First-principles data

r2SCAN meta-GGA gives orthorhombic Fe-Pt-Pd-Ni compound Fe5PtPdNi in Amm2, orthorhombic (+0.5% biaxial strain in the (001) plane) an electronic DOS in a window of about ±0.2 eV centered on the Fermi energy of 0.665 states/eV per atom, a spin polarisation of the electronic states near the Fermi level of -60.87 % and a max. atomic spin moment m_s of 3.002 μ_B.
r2SCAN meta-GGA gives tetragonal Hf-Pt-Ag compound HfPtAg in I4mm, tetragonal an electronic DOS in a window of about ±0.2 eV centered on the Fermi energy of 0.316 states/eV per atom, an average Fermi velocity of 6.131 10⁵ m/s, a Hill shear modulus of 65.03 GPa, a VRH-averaged elastic modulus E of 172.2 GPa, a c11 of 221.4 GPa and a c12 of 167.0 GPa.
r2SCAN meta-GGA gives TiIrCu in Cmcm (at 2.5 GPa) an electronic DOS in a window of about ±0.2 eV centered on the Fermi energy of 0.328 states/eV per atom.
MS-PBEl predicts that BiInTe3 in R3m has an electronic DOS in a window of about ±0.2 eV centered on the Fermi energy of 0.573 states/eV per atom.
DFT (PBEsol) predicts that In4AsP3 in Pm-3m (+1% uniaxial strain along [110]) has an electronic DOS in a window of about ±0.2 eV centered on the Fermi energy of 0.572 states/eV per atom, an elastic strain energy of 0.456 meV per atom and an applied uniaxial stress (σ > 0 for tension) of 0.733 GPa.
vdW-DF-cx gives cubic Zr-Ni compound ZrNi2 in Fd-3m, cubic an electronic DOS in a window of about ±0.2 eV centered on the Fermi energy of 1.043 states/eV per atom.
mBEEF predicts that orthorhombic Hf-Ti-Ir compound Hf3TiIr4 in Imm2, orthorhombic (-0.5% biaxial strain in the (100) plane) has an electronic DOS in a window of about ±0.2 eV centered on the Fermi energy of 0.603 states/eV per atom, an elastic strain energy of 1.207 meV per atom and a half-trace of the in-plane stress tensor (compression negative) of -2.204 GPa.
r2SCAN meta-GGA predicts that tetragonal Ti-In compound Ti3In in I4/mmm, tetragonal has an electronic DOS in a window of about ±0.2 eV centered on the Fermi energy of 0.799 states/eV per atom, an average Fermi velocity of 2.712 10⁵ m/s, a Drude plasma energy ħω_p averaged over directions of 3.260 eV, a free-carrier plasma energy in the ab plane of 3.729 eV, a c-axis unscreened plasma energy of 2.015 eV and a direction-averaged ρλ of 14.87 10⁻¹⁶ Ω m².